Calculated properties

r2SCAN with HSE06 band edges run on SrCa2O3 [#164], La substitutional on Sr (LaSr), at the allowed chemical potentials that minimize its formation energy finished: formation energy with Fermi level in mid gap = -1.34 eV
GAM run on KRuBi2O6 [R3] (remark: doubtful) finished: volume = 16 Å³/atom